Simulation summary

[r²SCAN] PbZn3Se4 in R3m, #160: unit cell volume (hexagonal axes, 24 atoms) = 624.6 Å³
[PET-OMat-S (machine-learned potential)] RuGe2 in Cmce, #64: unit cell volume = 399.5 Å³, number of atoms in the cell = 24
[r²SCAN+U+rVV10] KFeCl4 in P1: unit cell volume = 668.2 Å³, number of formula units Z = 4
[r²SCAN] pyrochlore Pb2Re2O7: unit cell volume = 1169 Å³, number of atoms in the cell = 88
[HSE] HfBe2C2 in P-3m1, #164: unit cell volume = 45.75 Å³, number of formula units Z = 1
[GGA-PBEsol] Li3AuO in Pm-3m, #221: unit cell volume (Z = 1) = 59.49 Å³
[r²SCAN+D3(BJ)] SnPt2S6 in P-31m, #162: unit cell volume = 187.6 Å³, number of formula units Z = 1, volume per atom = 20.84 Å³
[MACE-MPA-0 (machine-learned potential)] V2FePt5 in Cmmm, #65: unit cell volume = 233.1 Å³, number of atoms in the cell = 16
[rev-vdW-DF2] GaBrCl2 in C2/m, #12: unit cell volume = 489.9 Å³, number of atoms in the cell = 16
[HSE] Cs2Rh2Se3S in Cm, #8: unit cell volume (16 atoms) = 391.6 Å³
[r²SCAN] C15 HfFe2 in Fd-3m, #227: unit cell volume (Z = 8) = 347.5 Å³
[GGA-PBEsol] Ca3PbO5 in P-43m, #215: unit cell volume = 144.8 Å³, number of formula units Z = 1